Computed values

| Crystal | Space group | Functional | Result |
|---|---|---|---|
| CaLaNi4Ge2 | P-6m2 | r2SCAN | germanium 4s occupation number per atom 1.5; centre of gravity of the occupied Ge 4s states with respect to the Fermi energy -9.50 eV; germanium 4p occupation number per atom 3.4; centre of gravity of the occupied Ge 4p states with respect to the Fermi energy -3.50 eV |
| HfTa2Al2 | P4/mbm | r2SCAN | hafnium 5d occupation number per atom 3.0; centre of gravity of the occupied Hf 5d states with respect to the Fermi energy -1.64 eV; tantalum 5d occupation number per atom 4.2; centre of gravity of the occupied Ta 5d states with respect to the Fermi energy -1.69 eV; aluminum 3p occupation number per atom 2.3; centre of gravity of the occupied Al 3p states with respect to the Fermi energy -2.78 eV |